Computed values

[DFT-r2SCAN] tetragonal Mn4Si7 [No. 116]: arithmetic mean of the phonon frequencies = 318 cm⁻¹, Debye temperature Θ_D based on the mean phonon frequency ⟨ω⟩ = 610 K, width of the largest phonon bandgap = 0 cm⁻¹, zero-point energy = 59.2 meV per atom, c_v at 298 K = 0.536 J/(g K)
[DFT-r2SCAN] monoclinic Bi2TeO6 [No. 15]: self-trapped hole (STH) level above E_v = 1.18 eV, E_ST (hole) = 0.45 eV